{"formula": "zinc disulfide", "sg": "No. 194", "xc": "r2SCAN+rVV10", "exfoliation energy (E_exf) [meV/Å^2]": 27.1, "single-layer E_vac − E_VBM (E_vac − E_F for a metal) [eV]": 5.03, "areal magnetization of an isolated monolayer [μB per nm²]": 0, "theoretical minimum vertical gap of the isolated monolayer minus its band gap [eV]": 0.00, "theoretical band gap shift of the free-standing single layer relative to the bulk [eV]": 0.88}
{"formula": "YTe2Se", "sg": "No. 63", "xc": "r2SCAN+rVV10", "exfoliation energy (E_exf) [meV/Å^2]": 24.4, "exfoliation energy [meV/atom]": 55, "Fermi-level DOS of the isolated layer [per eV per atom]": 0.15, "monolayer WF [eV]": 4.77, "monolayer thickness between outermost atomic centers [Å]": 8.69}
{"formula": "ditin trioxide", "sg": "No. 148", "xc": "optB86b-vdW", "exfoliation energy (E_exf) [meV/Å^2]": 15.3}